Calculated properties

| Crystal | Symmetry | Functional | Result |
|---|---|---|---|
| Co2 K2 Na4 O5 | P4$_2$/mnm | r2SCAN+rVV10 | volume of the unit cell (26 atoms) 396.8 Å³ |
| Sn13Si3 | P3m1 | MACE-MPA-0 (machine-learned potential) | volume of the unit cell 519.9 Å³; number of formula units Z 1 |
| Se2 Si1 | Ibam | HSE06 | volume of the unit cell (Z = 12) 1080 Å³; volume per atom 29.99 Å³ |
| Ru2CoPtNi2 | P4mm | LDA | volume of the unit cell 71.22 Å³; number of formula units Z 1 |